1. GaSb(110)/cubic GaN(110) interface: r²SCAN+rVV10 interfacial work of separation 1.20 J/m², shortest interatomic distance across the interface 2.01 angstrom, interface dipole 0.17 eV
2. MnInAsSe (R3m): TASK (remark: not the ground state) net magnetic moment μ 1.2 μB per atom
3. monoclinic Bi2Te4O11, F_{O} center, at (0.06, 0.65, 0.34), Wyckoff 4e, for the growth condition that minimizes the defect's E_f: r²SCAN with HSE06 band edges defect formation energy with EF halfway between the VBM and CBM 0.21 eV
4. V2MnAg2Te6 (C2/m): r²SCAN+rVV10 N(EF) with SOC 0.36 per eV per atom
5. ordered inverse spinel TiMg2O4, V_{Ti} center, optimal growth conditions for forming the defect: r²SCAN with HSE06 band edges (remark: further charges may be stable) formation energy (charge +2, Fermi level at VBM) 4.91 eV, formation energy (charge +1, Fermi level at VBM) 5.43 eV, formation energy (charge 0, Fermi level at VBM) 6.92 eV, formation energy (charge -1, Fermi level at VBM) 8.91 eV
6. CaRh2O4 (Pnma), at 600 K: DFT-r2SCAN frequency at which the normalised accumulated lattice thermal conductivity for 100 nm crystallites reaches 50% 110 1/cm, frequency at which the normalised accumulated lattice thermal conductivity for 100 nm crystallites reaches 90% 277 1/cm
7. Sr2Bi2S7 (Imma): DFT (LDA) (remark: doubtful: it includes the strain energy of another functional's geometry) ΔHf -0.9 eV/atom
8. Ga2BaAs2 (P21/c): r²SCAN+rVV10 elastic modulus c11 79.0 GPa, elastic modulus c12 18.1 GPa, elastic modulus c13 38.5 GPa, elastic modulus c22 70.4 GPa, elastic modulus c23 35.6 GPa, elastic modulus c33 82.9 GPa
9. Nb0.278Ta0.722Ge2 (P6222), disordered solid solution: DFT-r2SCAN ΔE_mix -0.6 meV atom⁻¹, mixing enthalpy interaction parameter -0.010 eV per shared site, mass per unit volume 10.4 g/cm³, deviation from Vegard's law, (V − V_Vegard)/V_Vegard 0.0 %
10. YScO3(110)/ilmenite-type CaSnO3(0001) junction: r²SCAN+rVV10 with HSE06 band edges VBO (YScO3 relative to CaSnO3) 0.69 eV, CBO (YScO3 relative to CaSnO3) 2.19 eV
11. amorphous La51Si41Ti8 oxynitride with 27% N: DFT-HSE06 (remark: a learned potential made the glass) calculated electronic band gap taking tail states into account 3.960 eV
12. Ge2TiF8 (C2/m): HSE06+BSE EB of the lowest-lying direct exciton 1.109 eV, lowest optically allowed excitonic transition energy 2.727 eV, BSE refractive index at 589 nm 1.970
13. Cu19Pt6Pd7 (Fm-3m): DFT-r2SCAN decomposition energy ΔEd (compound minus competing phases) 14 meV atom⁻¹, density of states at the Fermi energy 0.33 per eV per atom
14. Pt6HfCr (P4/mmm): PBEsol+SOC net magnetic moment μ 0.4 μB per atom
15. W2CsO6 (I41/amd): DFT-HSE06 calculated bandgap energy 0.0 eV
16. TaGd2CeO7 (Cmcm): r²SCAN+U shifted to the HSE06 gap refractive index n along [100] at λ = 589 nm 2.08, real part of the refractive index for E ∥ b at 589 nm 2.06, index of refraction for c-polarized light (589 nm) 2.03
17. UZn2KCl8 (R-3): r²SCAN+U shifted to the HSE06 gap long-wavelength refractive index 1.74, electronic contribution to the dielectric constant 3.04, n at 589 nm 1.78, birefringence in the long-wavelength limit 0.016, optical birefringence at 589 nm 0.019, Abbe number 23
18. Zn2MgS3 (Cc), temperature: 300: DFT-r2SCAN κL along c at 300 K (r2SCAN-BTE) 15.16 W/(m·K), lattice thermal conductivity enhancement on isotopic purification at 300 K (r2SCAN) 2.71 %
19. Ba7Al4Sn9 (Fmm2): DFT-r2SCAN Ba-5d N(EF) per eV per Ba atom 0.53, Al-3p N(EF) per eV per Al atom 0.23, Sn-5s N(EF) per eV per Sn atom 0.043, Sn-5p N(EF) per eV per Sn atom 0.26
20. NiSi (Pmmn), (110) surface, ending in NiSi over NiSi: DFT-r2SCAN isotropic surface stress f (tensile positive) 4.1 N/m
21. Pd6Zr5Hf (C2/m): DFT-r2SCAN net spin moment with SOC 0.49 μB per formula unit
22. TaRbTeO6 (Imma): DFT-r2SCAN net magnetic moment μ 0.0 μB per atom
23. Ta4C3N(100) slab (Pm-3m), top layer Ta2CN, then Ta2C2: DFT-r2SCAN work function 3.5 eV
24. InAgBr5 (C2/c): r²SCAN+rVV10 average QTAIM atomic volume of Ag 17.9 Å3, average QTAIM atomic volume of In 17.8 Å3, average QTAIM atomic volume of Br 35.0 Å3